Computed values

| Compound | Space group | Method | Result |
|---|---|---|---|
| WTe5S4O30 | P-1 | r2SCAN+D4 | cell volume 497.2 Å³; number of atoms in the cell 40 |
| CdMnCl2 | C2/m | HISS | cell volume (Z = 2) 241.1 Å³; volume per atom 30.14 Å³ |
| Ba2SbBr | R-3m | r2SCAN+SOC | cell volume (hexagonal axes, 12 atoms) 513.2 Å³ |
| rhombohedral yttrium oxyfluoride | - | r²SCAN | cell volume (hexagonal axes) 236.0 Å³; number of formula units Z 6 |
| Sn2BiNi4Sb | I4/mmm | SOGGA11 | cell volume 311.2 Å³; number of formula units Z 2 |
| β-lithium gallate | - | rev-vdW-DF2 | cell volume (Z = 4) 175.2 Å³ |
| rock salt scandium monocarbide | - | LDA | cell volume (8 atoms) 97.37 Å³ |
| HfSbTe4 | C2/m | vdW-DF2 | cell volume (12 atoms) 440.7 Å³ |
| Mo3Ga4Mn2BeZnO16 | P3m1 | HSE06 | cell volume 287.3 Å³; number of formula units Z 1 |
| Ga8Zn2Ag | C2/m | r²SCAN | cell volume 409.4 Å³; number of atoms in the cell 22; volume per atom 18.61 Å³ |
| CaPuO8Se2 | P-1 | r2SCAN+U | cell volume (24 atoms) 370.8 Å³; volume per atom 15.45 Å³ |
| Tl4SbBi3 | P-43m | PET-OMAD-S (machine-learned potential) | cell volume (Z = 1) 312.6 Å³ |
| Fr4P2S6 | C2/m | r2SCAN+rVV10 | cell volume (Z = 2) 900.2 Å³ |
| YbSi | Cmcm | PET-OMat-S (machine-learned potential) | cell volume 164.7 Å³; number of formula units Z 4 |
| Si3C | R-3m | HSE06 | cell volume (hexagonal axes, Z = 6) 353.4 Å³ |
| PdRh2Fe | P4mm | PET-OMat-S (machine-learned potential) | cell volume 55.98 Å³; number of formula units Z 1 |
| B11O3S9 | P3 | r2SCAN+rVV10 | cell volume (Z = 4) 1215 Å³ |
| LaFeB4 | Pbam | r²SCAN | cell volume 261.1 Å³; number of atoms in the cell 24; volume per atom 10.88 Å³ |
| Ga4Te2SeS | Cm | PET-OMAD-S (machine-learned potential) | cell volume 383.3 Å³; number of formula units Z 2 |
| uranium diantimonide (USb2) | P4/nmm | r²SCAN | cell volume 167.9 Å³; number of atoms in the cell 6; volume per atom 27.98 Å³ |
| Sn8Be7PdAs16 | I-4 | r2SCANh | cell volume 1436 Å³; number of atoms in the cell 64 |
| ZrSc2Mg2 | I4/mmm | PET-OMAD-S (machine-learned potential) | cell volume 227.8 Å³; number of formula units Z 2 |
| GaZnIr2 | Fm-3m | PET-MAD-S 1.6 (machine-learned potential) | cell volume (16 atoms) 216.2 Å³; volume per atom 13.52 Å³ |
| BeLiSb | F-43m | r²SCAN | cell volume 204.0 Å³; number of atoms in the cell 12 |
| ZrHf3O8 | P1 | PBEsol | cell volume 131.7 Å³; number of formula units Z 1; volume per atom 10.97 Å³ |
| Ru2MnAs | Fm-3m | r²SCAN | cell volume 215.7 Å³; number of formula units Z 4 |
| V3W | Fm-3m | PBEsol | cell volume (16 atoms) 217.8 Å³ |
| Al5In3P4As4 | P1 | PBE | cell volume 386.0 Å³; number of formula units Z 1 |
| GaAlSb2 | P-4m2 | PET-OMAD-S (machine-learned potential) | cell volume 115.3 Å³; number of formula units Z 1 |
| Zn2CaSb2 | P-3m1 | PBEsol | cell volume 124.3 Å³; number of atoms in the cell 5 |
| PdBaF5 | Immm | MACE-MPA-0 (machine-learned potential) | cell volume (Z = 2) 277.9 Å³ |
| Ti2ZrHfS8 | Pmm2 | MACE-MPA-0 (machine-learned potential) | cell volume 267.2 Å³; number of atoms in the cell 12 |